{"compound": "CoFeRhSe4", "space_group": "P4122", "method": "r2SCAN", "ΔE_f [eV atom⁻¹]": -0.40}
{"compound": "K4PtAs2", "space_group": "R-3m", "method": "r2SCAN+rVV10", "ΔE_f [eV atom⁻¹]": -0.51}
{"compound": "Nb3VSe6", "space_group": "P6322", "method": "r2SCAN", "ΔE_f [eV atom⁻¹]": -1.10}
{"compound": "ordered Hf0.5Ti0.5IrAuGa", "space_group": "P-4m2", "method": "PBEsol", "ΔE_f [eV atom⁻¹]": -0.50}
{"compound": "Ba3Zr2S7", "space_group": "P42/mnm", "method": "vdW-DF-cx", "ΔE_f [eV atom⁻¹]": -2.01}
{"compound": "zinc metaborate (ZnB2O4)", "space_group": "I4/m", "method": "HSE06", "ΔE_f [eV atom⁻¹]": -2.13}
{"compound": "ordered In0.25Ga0.75As0.5Sb0.5", "space_group": "Pmm2", "method": "PET-OMat-S (machine-learned potential)", "ΔE_f [eV atom⁻¹]": -0.19}
{"compound": "K5BaNb6O18", "space_group": "Immm", "method": "r2SCAN", "ΔE_f [eV atom⁻¹]": -2.85}
{"compound": "Ga2InN2Sb", "space_group": "Cm", "method": "HSE06", "remark": "doubtful: it relaxed to a cell whose proportions differ from the given one's by over 8%", "ΔE_f [eV atom⁻¹]": 0.05}
{"compound": "Y2NiSe", "space_group": "Cmcm", "method": "r2SCAN", "ΔE_f [eV atom⁻¹]": -1.18}
{"compound": "titanium(IV) oxide (TiO2)", "space_group": "Pbcn", "method": "r2SCAN", "ΔE_f [eV atom⁻¹]": -3.31, "measured": "TiO2 (phase not stated): formation enthalpy -944.7 kJ/mol (298 K)"}
{"compound": "Nb5Se4", "space_group": "I4/m", "method": "r2SCAN", "ΔE_f [eV atom⁻¹]": -0.80}
{"compound": "witherite (barium carbonate)", "space_group": "Pnma", "method": "PBEsol", "ΔE_f [eV atom⁻¹]": -2.36, "measured": "formation enthalpy -1218.8 kJ/mol (298 K)"}
{"compound": "Rh2MoGa", "space_group": "P4/mmm", "method": "r2SCAN", "ΔE_f [eV atom⁻¹]": -0.46}
{"compound": "AsP", "space_group": "P3m1", "method": "r2SCAN+rVV10", "ΔE_f [eV atom⁻¹]": 0.07}
{"compound": "Ir2AgRh3Ni2Al8", "space_group": "Amm2", "method": "PBEsol", "ΔE_f [eV atom⁻¹]": -0.79}